r²SCAN gives europium magnesium hydride (Eu2MgH6) (No. 164) a modulus of rigidity of 43.0 GPa, a modulus of elasticity in tension of 101 GPa, a Poisson's ratio of 0.18, a density ρ of 5.44 g/cc, a bulk modulus of 52.0 GPa and a universal anisotropy index A^U of 0.13.
r²SCAN gives CaPd9In2 (P4/mmm) a modulus of rigidity of 37.7 GPa, a modulus of elasticity in tension of 104 GPa, a Poisson's ratio of 0.37, a density ρ of 10.4 g/cc, a bulk modulus of 138 GPa and a universal anisotropy index A^U of 2.3.
r²SCAN predicts that lanthanum nickel copper boride (La2Ni4CuB4) (No. 12) has a modulus of rigidity of 66.8 GPa, a modulus of elasticity in tension of 173 GPa, a Poisson's ratio of 0.29, a density ρ of 7.28 g/cc, a bulk modulus of 138 GPa and a universal anisotropy index A^U of 0.68.
GGA-PBEsol predicts that θ-dinickel silicide (No. 194) has a modulus of rigidity of 67 GPa and a modulus of elasticity in tension of 184 GPa. Experimentally, Ni2Si (Pnma) has a Young's modulus of 160.88 GPa.
r²SCAN gives potassium tellurite (No. 147) a modulus of rigidity of 14.9 GPa, a modulus of elasticity in tension of 37.9 GPa, a Poisson's ratio of 0.27, a density ρ of 3.49 g/cc, a bulk modulus of 26.8 GPa and a universal anisotropy index A^U of 0.36.
r²SCAN predicts that yttrium borate (No. 62) has a modulus of rigidity of 30 GPa and a modulus of elasticity in tension of 78 GPa.
r2SCAN+rVV10 gives barium thorium bromide (BaThBr6) (No. 51) a modulus of rigidity of 11.7 GPa, a modulus of elasticity in tension of 30.9 GPa, a Poisson's ratio of 0.33, a density ρ of 5.68 g/cc, a bulk modulus of 27.8 GPa and a universal anisotropy index A^U of 2.2.
r2SCAN+U gives sodium chromium oxide (NaCr3O8) (No. 12) a modulus of rigidity of 31 GPa and a modulus of elasticity in tension of 75 GPa.
r²SCAN gives zirconium tin carbide (Zr3SnC) (No. 63) a modulus of rigidity of 77.3 GPa, a modulus of elasticity in tension of 194 GPa, a Poisson's ratio of 0.26, a density ρ of 7.06 g/cc, a bulk modulus of 129 GPa and a universal anisotropy index A^U of 0.77.
r²SCAN predicts that the W-Mo-Ir-Pt compound WMoIrPt (No. 47) has a modulus of rigidity of 189 GPa, a modulus of elasticity in tension of 477 GPa, a Poisson's ratio of 0.26, a density ρ of 18.5 g/cc, a bulk modulus of 329 GPa and a universal anisotropy index A^U of 0.84.
r2SCAN+rVV10 predicts that ordered Mg0.25Cd0.75Te (No. 215) has a modulus of rigidity of 13 GPa and a modulus of elasticity in tension of 36 GPa.
r²SCAN predicts that scandium monosulfide (No. 194) has a modulus of rigidity of 64.9 GPa, a modulus of elasticity in tension of 162 GPa, a Poisson's ratio of 0.25, a density ρ of 3.60 g/cc, a bulk modulus of 107 GPa and a universal anisotropy index A^U of 0.38. Experiment gives ScS (NaCl type, Fm-3m) a density of 3.66 g/cm³ (298 K).
r²SCAN predicts that yttrium gallium silicide (Y6GaSi2) (No. 71) has a modulus of rigidity of 40.2 GPa, a modulus of elasticity in tension of 99.4 GPa, a Poisson's ratio of 0.24, a density ρ of 4.72 g/cc and a bulk modulus of 62.7 GPa.
r2SCAN+rVV10 gives NbO5As (No. 85) a modulus of rigidity of 58 GPa and a modulus of elasticity in tension of 135 GPa.
r2SCAN+rVV10 gives TaCu3Te3Se (No. 160) a modulus of rigidity of 25.4 GPa, a modulus of elasticity in tension of 62.5 GPa, a Poisson's ratio of 0.23, a density ρ of 6.96 g/cc, a bulk modulus of 38.8 GPa and a universal anisotropy index A^U of 0.04.
r²SCAN predicts that Ti6C2N (No. 136) has a modulus of rigidity of 124 GPa and a modulus of elasticity in tension of 309 GPa.
r²SCAN gives the Mg-Zr-Pd compound MgZr2Pd2 (No. 127) a modulus of rigidity of 42.3 GPa, a modulus of elasticity in tension of 114 GPa, a Poisson's ratio of 0.35, a density ρ of 7.20 g/cc, a bulk modulus of 123 GPa and a universal anisotropy index A^U of 0.41.
r2SCAN+rVV10 predicts that Ca2AsI (No. 166) has a modulus of rigidity of 23 GPa and a modulus of elasticity in tension of 57 GPa.
r2SCAN+U+rVV10 gives VSbO5 (No. 4) a modulus of rigidity of 41 GPa and a modulus of elasticity in tension of 91 GPa.
r²SCAN predicts that LiCuO (I4/mmm) has a modulus of rigidity of 36 GPa and a modulus of elasticity in tension of 93 GPa.
r2SCAN+rVV10 predicts that C10H10Br2Cu2N2 (P-1) has a modulus of rigidity of 6.0 GPa, a modulus of elasticity in tension of 16.3 GPa, a Poisson's ratio of 0.35, a density ρ of 2.69 g/cc, a bulk modulus of 16.3 GPa and a universal anisotropy index A^U of 6.8.
r²SCAN gives the Fe-Rh-Al compound FeRh3Al2 (No. 123) a modulus of rigidity of 106 GPa, a modulus of elasticity in tension of 273 GPa, a Poisson's ratio of 0.29, a density ρ of 8.73 g/cc, a bulk modulus of 216 GPa and a universal anisotropy index A^U of 0.20.
r²SCAN gives the Ca-Sc-Pt-Ga compound CaScPt2Ga2 (No. 164) a modulus of rigidity of 33.7 GPa, a modulus of elasticity in tension of 89.8 GPa, a Poisson's ratio of 0.33, a density ρ of 8.80 g/cc, a bulk modulus of 77.6 GPa and a universal anisotropy index A^U of 0.70.
r²SCAN gives Zr2Pt9In (P4/mmm) a modulus of rigidity of 91.4 GPa, a modulus of elasticity in tension of 242 GPa, a Poisson's ratio of 0.32, a density ρ of 17.5 g/cc, a bulk modulus of 231 GPa and a universal anisotropy index A^U of 0.36.